DFT results

1. Mn5Ru (Amm2): WC (remark: doubtful: it includes the strain energy of another functional's geometry) formation energy 0.0 eV atom⁻¹
2. ordered In<sub>0.5</sub>Ga<sub>0.5</sub>F<sub>3</sub> (Pbcn): r2SCAN meta-GGA theoretical energy gap 5.0 eV
3. ordered Sr<sub>0.5</sub>Ca<sub>0.5</sub>Po (R-3m): r2SCAN+rVV10 in-plane (ab) hole effective mass 0.58 m0, hole effective mass along the c axis 0.55 m0
4. amorphous tantalum gallium hafnium oxide (Ta<sub>0.57</sub>Ga<sub>0.31</sub>Hf<sub>0.12</sub>O<sub>2.13</sub>): r2SCAN+rVV10 (remark: a learned potential made the glass) mass density 7.20 g cm⁻³
5. C<sub>6</sub>H<sub>15</sub>ClN<sub>2</sub>S (P-1): r2SCAN+rVV10 abs(C<sub>Q</sub>) for Cl 5.09 MHz, highest-frequency Cl NQR line 2.84 MHz
6. Bi<sub>4</sub>GeS<sub>7</sub> (Cm): r2SCAN + spin-orbit coupling (remark: The undoped crystal's own electrons and holes change the coefficient by 10 μV/K or more up to 10¹⁹ per cm³ at 600 K and up to 10²⁰ at 900 K, and the second set's often at heavier doping and lower temperature too. Those values, of which some even have their sign reversed, hang on the gap, and on giving electrons and holes the same relaxation time. r2SCAN usually makes a gap too narrow. HSE06 gives these bands a gap of 0.56 eV) smallest principal value of intrinsic σ/τ at room temperature 0.0012 ×10¹⁸ per Ω m s, smallest principal value of intrinsic σ/τ at 600 K 0.080 ×10¹⁸ per Ω m s, smallest principal value of intrinsic σ/τ at 900 K 0.36 ×10¹⁸ per Ω m s
7. HgMnBr4 (R-3m): r2SCAN+U+rVV10 effective density of states at the valence band edge at room temperature 1.4e+20 cm^-3, separation of the two highest valence bands in the VBM spin channel 0.00 eV, energy distance to the opposite-spin VBM 0.13 eV
8. Y4Rh7Ge6 (Im-3m): r2SCAN meta-GGA modulus of elasticity in shear 83.5 GPa, E 210 GPa, ν 0.26, ρ 8.60 g cm⁻³, bulk modulus (K) 144 GPa, universal anisotropy index A^U 0.09
9. Bi<sub>2</sub>TmO<sub>4</sub>Br (P4/mmm), temp. 300 K: r2SCAN meta-GGA lattice component of thermal conductivity (κ<sub>l</sub>) 6.4 W/(m·K), monoisotopic lattice thermal conductivity 6.4 W/(m·K), lattice thermal conductivity at a grain size of 100 nm 4.5 W/(m·K), lattice thermal diffusivity 3.1 mm²/s, volumetric heat capacity at constant volume 2.07 MJ/(m³ K), heat-capacity-weighted anharmonic phonon linewidth as a percentage of frequency 2.9
10. ordered ZnTe<sub>0.5</sub>S<sub>0.5</sub> (P-4m2): r2SCAN + spin-orbit coupling thermopower S (undoped, T = 600 K) -498 uV/K, thermopower S (undoped, T = 900 K) -340 uV/K
11. LaAuSn (P63mc): r2SCAN meta-GGA σ<sub>abs</sub>/V for a small spherical nanoparticle in water at λ = 400–700 nm 16 μm²/μm³, σ<sub>abs</sub>/V for a small spherical nanoparticle in water at λ = 700–1350 nm 2.1 μm²/μm³
12. RhMgAgH<sub>6</sub> (F-43m), same cell size and shape as NaMgRhH<sub>6</sub>: TPSSh theoretical minimum direct band gap 4.151 eV